Formula & Symmetry & Functional & Calculated bandgap energy [eV] \\
\hline
TaWSi$_2$C$_4$ & P3m1, trigonal & HSE06 & 0.00 \\
NaAlSn$_5$ & P1, triclinic & HSE06 & 0.84 \\
LaRhPdP$_2$ & P4/nmm, tetragonal & r²SCAN & 0.00 \\
Hf$_2$Zr$_6$N & P-3m1, trigonal & r²SCAN & 0.00 \\